PET-OMat-S (machine-learned potential) run on NbRuSi [Pnma, #62] (remark: without LO-TO splitting) finished: top optical phonon = 399 cm-1
MACE-MPA-0 (machine-learned potential) run on Pb2CdSnTe4 [R-3m, #166] (remark: without LO-TO splitting) finished: top optical phonon = 134 cm-1
PBEsol run on PdRh2 [I4/mmm, #139] (remark: without LO-TO splitting) finished: top optical phonon = 226 cm-1
PBEsol run on In5AlP4As2 [P3m1] (remark: without LO-TO splitting) finished: top optical phonon = 446 cm-1
PBEsol run on KAgZrF6 [P312, #149], pressure: 20 GPa (remark: without LO-TO splitting) finished: top optical phonon = 620 cm-1
PBEsol run on SrNi2P2 [I4/mmm] (remark: without LO-TO splitting) finished: top optical phonon = 336 cm-1
PBEsol run on Pt2AgGa [P4/mmm] (remark: without LO-TO splitting) finished: top optical phonon = 226 cm-1
SevenNet-l3i5 (machine-learned potential) run on quaternary Heusler VFeCoSi, constrained to the VFeCoGa lattice (remark: without LO-TO splitting) finished: top optical phonon = 260 cm-1
SevenNet-l3i5+D3(BJ) (machine-learned potential) run on ZnHgSn2O6 [R3, #146] (remark: without LO-TO splitting) finished: top optical phonon = 664 cm-1
r2SCAN run on Ga2AlSb3 [I-4m2, #119], uniaxial [100] strain of +3.6% (remark: without LO-TO splitting) finished: top optical phonon = 324 cm-1
EAM (force field) run on Ta2Pt [I4/mmm, #139] (remark: doubtful: it relaxed to a cell whose proportions differ from the given one's by over 8%; without LO-TO splitting) finished: top optical phonon = 133 cm-1
PBEsol run on La3YS6 [P3m1, #156] (remark: without LO-TO splitting) finished: top optical phonon = 294 cm-1
PBEsol run on orthorhombic platinum monosilicide [Pnma, #62], uniaxial [001] strain of +2% (remark: without LO-TO splitting) finished: top optical phonon = 401 cm-1
rev-vdW-DF2 run on CdI2-type hafnium(IV) selenide (remark: without LO-TO splitting) finished: top optical phonon = 215 cm-1
r²SCAN+D3(BJ) run on WSeTe [C2/m, #12], -3% equibiaxial strain in (100) (remark: without LO-TO splitting) finished: top optical phonon = 300 cm-1
r2SCAN run on ZrNiAl [P-62m, #189] (remark: has imaginary modes; without LO-TO splitting) finished: top optical phonon = 332 cm-1
r2SCAN run on half-Heusler LiGaSi (remark: without LO-TO splitting) finished: top optical phonon = 329 cm-1
r²SCAN+U run on Ba2HfVO6 [I4/mmm, #139] (remark: without LO-TO splitting) finished: top optical phonon = 782 cm-1
PBEsol run on SrMgPtGe2 [I-4m2, #119], +0.75% equibiaxial strain in (001) (remark: without LO-TO splitting) finished: top optical phonon = 284 cm-1
r2SCAN run on Ca2SnF8 [C2/m] (remark: without LO-TO splitting) finished: top optical phonon = 626 cm-1
WC run on tristrontium diarsenide (Sr3As2) [P-3m1, #164] (remark: doubtful: it relaxed to a cell whose proportions differ from the given one's by over 8%; without LO-TO splitting) finished: top optical phonon = 168 cm-1
Stillinger-Weber (force field) run on CdHg3Zn4Te8 [P3m1, #156] (remark: without LO-TO splitting) finished: top optical phonon = 269 cm-1
r2SCAN run on Y3RuO7 [Amm2, #38] (remark: without LO-TO splitting) finished: top optical phonon = 816 cm-1
SG4 run on LaGa2 [P6/mmm, #191] (remark: without LO-TO splitting) finished: top optical phonon = 248 cm-1